First-principles data

C₁₀H₈N₄O₁₄SYb₂ (C2/c, no. 15) / r²SCAN+rVV10 / electron mass (along b): 39 m_e
Y₆GeTe₃S₂ (C2/m, no. 12) / r²SCAN+rVV10 / field gradient Vzz (Ge): 0.27 ×10²¹ V/m² / field gradient's asymmetry (Ge): 0.08 / quadrupole coupling size (Ge): 1.27 MHz / highest NQR line (Ge): 0.212 MHz / field gradient Vzz (S): -0.08 ×10²¹ V/m² / field gradient's asymmetry (S): 0.22